Simulation summary

Si (Ia-3)
functional: LAK
formation energy: 0.3 eV per atom

NaLi2B3F12 (Cmcm, no. 63)
functional: r²SCAN
formation energy: -3.2 eV per atom

Rh2LaSi2 (I4/mmm, no. 139)
functional: PET-OMAD-S (machine-learned potential)
formation energy: -1.1 eV per atom

cubic CsGeCl3 (Pm-3m, no. 221)
functional: r2SCAN+rVV10
formation energy: -1.6 eV per atom